Calculated properties

crystal & symmetry & functional & remark & magnetic moment [Bohr magnetons per atom] \\
\hline
Hf2MnCo5B2 & P4/mbm & r2SCAN & the magnetic order is undecided & 0.6 \\